crystal  symmetry  system  method  remark  cleavage energy Ecl [J m⁻²]
carbon  R-3m  ultrathin sheet, 1-layer  rev-vdW-DF2  -  0.32
Ge2 Se1 Te1  P21/m  ultrathin sheet, N = 2 layers  rev-vdW-DF2  doubtful: the cells may differ in a second way, such as a distortion that only some of them made, so their differences needn't come from the stated change  0.49
Hg1 Se2 Sn1  Cm  ultrathin sheet, N = 2 layers  PBE+D3(BJ)  -  0.50
arsenic  Cmce  ultrathin sheet, N = 2 layers  rev-vdW-DF2  -  0.52
Sn2SeS3  P-3m1  sheet, 1 layer  r²SCAN+D3(BJ)  -  0.29
SiC  P-6m2  sheet, 3 layers  rev-vdW-DF2  -  0.48
α-stannous oxide  -  ultrathin sheet, 1-layer  r²SCAN+rVV10  -  0.50
Ga2 S1 Se1  R3m  ultrathin sheet, N = 4 layers  PBE+D3(BJ)  -  0.31
WSSe  P3m1  sheet, 4 layers  PET-OMat-S+D3(BJ) (machine-learned potential)  -  0.60
Mo1 S1 Se1  Imm2  ultrathin sheet, 1-layer  PBE+D3(BJ)  -  0.54
Ga1 In3 S1 Se3  Cm  ultrathin sheet, 1-layer  PBE+D3(BJ)  -  0.30
Bi1 Sb3 Se1 Te5  Cm  ultrathin sheet, N = 3 layers  PET-OMat-S+D3(BJ) (machine-learned potential)  -  0.42
Bi1 Sb1 Te3  P2/m  ultrathin sheet, N = 2 layers  r²SCAN+D3(BJ)  -  0.32
ε-indium monoselenide  -  ultrathin sheet, N = 2 layers  PET-MAD-S 1.6+D3(BJ) (machine-learned potential)  -  0.29
r-BN  R3m  sheet, 1 layer  rev-vdW-DF2  -  0.35
Ge1 S1 Se5 Sn2  Cm  ultrathin sheet, N = 2 layers  PET-OMat-S+D3(BJ) (machine-learned potential)  -  0.38
Ga2 In4 S1 Se5  Cm  ultrathin sheet, 1-layer  PBE+D3(BJ)  -  0.31
MnBi2Te4  R-3m  sheet, 2 layers  PET-OMat-S+D3(BJ) (machine-learned potential)  -  0.41
Mo1 Se4 W1  Pmmn  ultrathin sheet, 1-layer  PBE+D3(BJ)  -  0.56
vanadium disulfide  P-3m1  ultrathin sheet, 1-layer  PBE+D3(BJ)  -  0.64
In5GaSe6  Cm  sheet, 2 layers  SevenNet-l3i5+D3(BJ) (machine-learned potential)  -  0.28
NiClI  R3m  sheet, 3 layers  DFT-LDA  -  0.23
S10 Sn3 Ti2  C2/m  ultrathin sheet, 1-layer  MACE-MPA-0+D3(BJ) (machine-learned potential)  -  0.45
S3 Se1 W2  Cm  ultrathin sheet, 1-layer  PET-OMAD-S+D3(BJ) (machine-learned potential)  -  0.91